DFT results

orthorhombic Sc₃Rh₂Si₃ (Cmcm, #63) | r2SCAN, harmonic, at constant volume | harmonic vibrational heat capacity at 298 K calculated with r2SCAN: 178.4 J/(mol K)
monoclinic Y₃NiSn₃ (C2/m, #12) | r2SCAN+rVV10, harmonic, at constant volume | harmonic vibrational heat capacity at 298 K calculated with r2SCAN: 168.0 J/(mol K)
trigonal Ra₂Zr₆N₉ (P-31m, #162) | r2SCAN, harmonic, at constant volume | harmonic vibrational heat capacity at 298 K calculated with r2SCAN: 338 J/(mol K)